Task: estimate the r2SCAN+U result for BiFeO3 in C2/c.
Answer: rms displacement along one axis at 0 K (Bi) 0.033 Å, rms displacement along one axis at 0 K (Fe) 0.039 Å and rms displacement along one axis at 0 K (O) 0.060 Å

Q: What does r2SCAN+rVV10 shifted to the HSE06 gap give for LiCdPSe4 in I-4?
A: The refractive index at 589 nm (across c) is 2.52 and the refractive index at 589 nm (along c) is 2.40.

Q: What does DFT (r2SCAN) give for PaCo3B2 in P6/mmm?
A: The largest atomic moment is 0.45 μB, the magnetisation is 0.13 T, the size of the spin polarisation at Fermi level is 29 % and the lead of parallel spins over the best other order is 11 meV per magnetic atom.

Q: What does r2SCAN+U give for AcFePuO6 in P312?
A: The distance to the next valence band of its spin is 0.68 eV.